{"formula": "Sc5GeS4", "sg": "I4/m", "xc": "r2SCAN", "mean interband ε″ (800–2500 nm)": 5.4}
{"formula": "Ag2Pt5Mn", "sg": "#139", "xc": "r2SCAN", "mean interband ε″ (800–2500 nm)": 59}
{"formula": "Hf6C2N3", "sg": "P-31m", "xc": "r2SCAN", "mean interband ε″ (800–2500 nm)": 15}
{"formula": "Pt7ZrSr2Ge3", "sg": "#119", "xc": "r2SCAN", "mean interband ε″ (800–2500 nm)": 31}
{"formula": "Pd2MgLaP2", "sg": "#164", "xc": "r2SCAN", "mean interband ε″ (800–2500 nm)": 21}
{"formula": "Pt7La2", "sg": "#166", "xc": "r2SCAN", "mean interband ε″ (800–2500 nm)": 45}
{"formula": "Pb3Zr5P", "sg": "#193", "xc": "r2SCAN", "mean interband ε″ (800–2500 nm)": 27}
{"formula": "ZnRu5Ta2B2", "sg": "#127", "xc": "r2SCAN", "mean interband ε″ (800–2500 nm)": 21}
{"formula": "PtPd3Ge4", "sg": "#6", "xc": "r2SCAN", "mean interband ε″ (800–2500 nm)": 30}
{"formula": "AlAu3Cu4", "sg": "#71", "xc": "r2SCAN", "mean interband ε″ (800–2500 nm)": 55}
{"formula": "SnPtSc", "sg": "#189", "xc": "r2SCAN", "mean interband ε″ (800–2500 nm)": 16}
{"formula": "GaNi2Zr2", "sg": "#127", "xc": "r2SCAN", "mean interband ε″ (800–2500 nm)": 39}
{"formula": "GaNi2Ti2", "sg": "#71", "xc": "r2SCAN", "mean interband ε″ (800–2500 nm)": 38}
{"formula": "Pd9Sb2Te", "sg": "#123", "xc": "r2SCAN", "mean interband ε″ (800–2500 nm)": 35}
{"formula": "ZnPd3Ca4", "sg": "#140", "xc": "r2SCAN", "mean interband ε″ (800–2500 nm)": 41}
{"formula": "Zn6AuPd5", "sg": "#65", "xc": "r2SCAN", "mean interband ε″ (800–2500 nm)": 16}
{"formula": "Zn17ZrSc", "sg": "#160", "xc": "r2SCAN", "mean interband ε″ (800–2500 nm)": 43}
{"formula": "IrPtSe4", "sg": "#10", "xc": "r²SCAN+rVV10", "mean interband ε″ (800–2500 nm)": 21}
{"formula": "Zn2Ru2Ge", "sg": "#127", "xc": "r2SCAN", "mean interband ε″ (800–2500 nm)": 20}
{"formula": "Au6CuNi", "sg": "#139", "xc": "r2SCAN", "mean interband ε″ (800–2500 nm)": 28}
{"formula": "ZnCuIr", "sg": "#12", "xc": "r2SCAN", "mean interband ε″ (800–2500 nm)": 49}
{"formula": "Mn2NbTi6", "sg": "#12", "xc": "r2SCAN", "mean interband ε″ (800–2500 nm)": 41}
{"formula": "Al2GaAgLi4", "sg": "#115", "xc": "r2SCAN", "mean interband ε″ (800–2500 nm)": 24}
{"formula": "TaNbMoRh", "sg": "P4mm", "xc": "r2SCAN", "mean interband ε″ (800–2500 nm)": 43}